At the vdW-DF3-opt1 level, GaCuCa2 (Fm-3m, no. 225) shows a unit cell volume (16 atoms) of 355.2 Å³.
According to PET-MAD-S 1.6 (machine-learned potential), B2 AgMg (Pm-3m, no. 221) has a unit cell volume of 35.94 Å³ and a number of atoms in the cell of 2.